Crystal; Symmetry; Case; Theory; Result
SrCaAl4O8; Imm2; at 300 K; r2SCAN meta-GGA; "lattice thermal conductivity (a) 3.4 W/(m K); lattice thermal conductivity (b) 3.4 W/(m K); lattice thermal conductivity (c) 3.6 W/(m K)"
double perovskite Ca2FeO6Ta; -; at 300 K; r2SCAN+U; "lattice thermal conductivity (a) 5.2 W/(m K); lattice thermal conductivity (b) 4.7 W/(m K); lattice thermal conductivity (c) 5.2 W/(m K)"
orthorhombic CuS3ScSr; Cmcm, #63; at 600 K; r2SCAN meta-GGA; "lattice thermal conductivity 1.4 W/(m K); isotopically pure lattice thermal conductivity 1.4 W/(m K); lattice thermal conductivity in 100 nm grains 1.2 W/(m K); lattice thermal diffusivity 0.71 mm²/s; isochoric heat capacity 2.02 MJ/(m³ K); heat capacity weighted anharmonic linewidth percent of frequency 5.8"
rhombohedral CoLa2NiO6; R-3, #148; at 600 K; r2SCAN+U; "lattice thermal conductivity 1.9 W/(m K); isotopically pure lattice thermal conductivity 1.9 W/(m K); lattice thermal conductivity in 100 nm grains 1.8 W/(m K); lattice thermal diffusivity 0.55 mm²/s; isochoric heat capacity 3.42 MJ/(m³ K); heat capacity weighted anharmonic linewidth percent of frequency 6.9"